First-principles data

Task: estimate the r2SCAN with HSE06's shift result for amorphous P13Te65Se22 (remark: a learned potential made the glass; this method failed a lab check: Tauc gap, between like materials).
Answer: calculated Tauc bandgap E_g 0.636 eV